1. SrMg4Si2 (P42/mnm): DFT-r2SCAN number of electrons in occupied 3p states per Si atom 4.3, occupied Si 3p band center relative to the Fermi level -2.36 eV
2. CsAuSnS3 (C2/m): r²SCAN+rVV10 shifted to the HSE06 gap n_∞ 2.25, ε_inf 5.04, refractive index n (λ = 589 nm) 2.39, long-wavelength refractive-index anisotropy 0.181, birefringence at 589 nm 0.261, photon energy hν at the 1 per micron onset of direct absorption 2.68 eV
3. Zr4AlSnC2 (P-6m2): DFT-r2SCAN K_0 135 GPa
4. CsTeSe3 (P21/c), tellurium vacancy (V_Te), in the growth environment that most promotes this defect: r²SCAN+rVV10 with HSE06 band edges (remark: further charges may be stable; From another starting structure this defect rearranged the whole cell, so a lower form exists, its energies are upper limits, and its levels may be wrong) defect formation energy of the +2 charge state for E_F at the valence band edge 1.29 eV, defect formation energy of the +1 charge state for E_F at the valence band edge 0.94 eV, defect formation energy of the 0 charge state for E_F at the valence band edge 0.60 eV, defect formation energy of the -2 charge state for E_F at the valence band edge 1.79 eV
5. MoTe2 (P-6m2), oxygen replacing tellurium (O_Te), 2g position, fractional coordinates 0, 0, 0.4, growth environment where the defect forms most readily: r²SCAN+rVV10 with HSE06 band edges formation energy with the Fermi level at midgap 1.05 eV
6. MgInF3 (Pm-3m): DFT-r2SCAN bulk modulus divided by modulus of rigidity 2.02, longitudinal speed of sound 5.19 km/s, shear wave velocity 2.83 km/s, average acoustic velocity 3.16 km/s, θ_D 395 K, minimum lattice thermal conductivity 1.1 W/(m·K)
7. TiIrPtCo (Pmmm): PET-OMat-S (machine-learned potential) Voigt–Reuss–Hill shear modulus 145.2 GPa, isotropic Young's modulus in the Voigt–Reuss–Hill (VRH) scheme 358.7 GPa, ν (Hill average) 0.235, polycrystalline longitudinal elastic wave velocity v_l 5.312 km/s, v_t (polycrystal) 3.125 km/s, Debye temperature (elastic) 429.9 K
8. Ba2Ta2O7 (Cmcm): DFT-r2SCAN Fröhlich coupling constant α for electrons 4.06, conduction-band polaron binding energy 235 meV, hole Fröhlich coupling constant 5.18, binding energy of the hole polaron 322 meV, mean longitudinal optical phonon energy 56 meV
9. Sm4Ge3S12 (R3c): r²SCAN shifted to the HSE06 gap (remark: 4f levels left out) photon energy hν at the 1 per micron onset of direct absorption 3.13 eV, theoretical optical absorption onset relative to E_g 0.18 eV, photon energy hν at the 10 per micron onset of direct absorption 3.61 eV, α at 589 nm (direct transitions only) 0.00 per μm, ideal solar cell efficiency η (thickness L = 0.5 μm, direct absorption) 3.3 %
10. melilite-type Ba2CuGe2O7, (201) facet, top layer O, then O, O, O, Ge, Ge and Ba2O, from the bulk band edges: DFT-r2SCAN E_vac − E_VBM 6.2 eV
11. La2IrPd3Sb4 (P-4m2): DFT-r2SCAN electronic DOS at the Fermi energy 0.44 per eV per atom
12. PbTi2SnO6 (Amm2): DFT-HSE06 (remark: doubtful) hole effective mass m_h* harmonically averaged over directions 0.628 mₑ
13. LaBiGeN2O2 (P3m1): WC (remark: doubtful: it includes the strain energy of another functional's geometry) formation energy from the elements -0.9 eV per atom
14. ZnSnP2 (P-4m2): DFT-r2SCAN crystal density 4.52 g cm⁻³, cohesive energy (E_coh) 3.15 eV per atom; vs observed: ZnSnP2 (chalcopyrite, I-42d): density = 4.53 g/cm³ (from lattice constants)
15. wurtzite-derived Mg2SbN3 (Cmc21), vanadium replacing magnesium: DFT-HSE06 (remark: further charges may be stable) triple donor level (3+/2+) above E_v 0.18 eV, triple donor level (3+/2+) below E_c 2.53 eV, double donor level (2+/1+) above E_v 1.16 eV, double donor level (2+/1+) below E_c 1.54 eV
16. CuMg2WO6 (P21/c): DFT-r2SCAN d ln μ/d ln V of the magnetic moment μ 0.14, bulk modulus (K) 110 GPa
17. ordered Hg0.5Cd0.5F3 (R-3): r²SCAN shifted to the HSE06 gap n(E ⊥ c) at 589 nm 2.62, refractive index along the c axis at 589 nm 3.10
18. Ba2Pt3IrO12 (C2/m): DFT-r2SCAN resistivity–mean free path product along the worst axis 190 ×10⁻¹⁶ Ω m², spin polarization P of the electric current 17 %
19. Sr4Zn2Sb3P (Cm): DFT-HSE06 theoretical band gap 0.7 eV
20. Sr3FeSbO7 (I4mm): r²SCAN+U shifted to the HSE06 gap n(E ⊥ c) at 589 nm 2.01, refractive index along the c axis at 589 nm 1.99
21. Rb2HoPuTe4 (P2/m): r²SCAN+rVV10 shifted to the HSE06 gap (remark: 4f levels left out) theoretical optical absorption onset relative to E_g 0.22 eV, photon energy hν at the 10 per micron onset of direct absorption 3.12 eV, α at 589 nm (direct transitions only) 0.42 per μm, ideal solar cell efficiency η (thickness L = 0.5 μm, direct absorption) 15.0 %
22. HfVCN (P-6m2): DFT-PBEsol (remark: without LO-TO splitting) highest optical phonon frequency at Γ 720 cm^-1
23. K2RhO2F (P-3m1): DFT-HSE06 theoretical smallest direct gap 3.69 eV, theoretical energy gap including spin-orbit interaction 3.22 eV
24. YWAs3 (P21/m): DFT-HSE06 theoretical band gap 0.2 eV
25. AlBiO3 (C2/m), (001) in-plane biaxial strain of +1%: DFT-PBEsol energy difference ΔE with respect to the unstrained lattice 1.264 meV atom⁻¹, average in-plane normal stress (+ tensile, − compressive) 1.686 GPa
26. Ba2ZnSbO6 (R-3m): r²SCAN+SOC magnetocrystalline anisotropy energy per unit volume 0.0043 MJ/m³, magneto-crystalline anisotropy energy E_MCA 0.0078 meV per magnetic atom
27. cubic ZnIn2S4 (Fd-3m): DFT-r2SCAN rigidity modulus 32.9 GPa, E-modulus 86.6 GPa, Poisson ratio 0.32, crystal density 4.67 g cm⁻³, bulk modulus (K) 78.4 GPa, universal elastic anisotropy (A_U) 0.91; vs observed: density = 4.74 g/cm³ (spinel, prepared at 40 kbar and 670 K, quenched)
28. ZnSnSe (P3m1): HISS electronic DOS in a window of about ±0.2 eV centered on the Fermi energy 0.298 states/eV per atom, mean Fermi velocity ⟨v_F⟩ 9.214 10⁵ m/s
29. InGa2Se4 (Cc): r²SCAN+rVV10 lattice thermal conductivity along the most conductive direction at room temperature (BTE, r2SCAN) 1.26 W/(m·K)
30. UHfSe4 (C2/m): r²SCAN+rVV10 formation energy from the elements -1.5 eV per atom
31. C6H16Cl6HfN2S2 (P21/c): r²SCAN+SOC valence-band spin splitting 0.00 meV, linear-in-k valence-band spin-splitting parameter 0.00 eV Å, magnitude of the conduction-band spin splitting 0.00 meV, conduction-band spin-splitting coefficient α 0.00 eV Å
32. La2PdPtAu (P21/m): DFT-r2SCAN absorptive part of the interband relative permittivity at 0.5 eV 56, absorptive part of the interband relative permittivity at 0.75 eV 48, absorptive part of the interband relative permittivity at 1 eV 32, absorptive part of the interband relative permittivity at 1.25 eV 23, absorptive part of the interband relative permittivity at 1.5 eV 18, absorptive part of the interband relative permittivity at 2 eV 15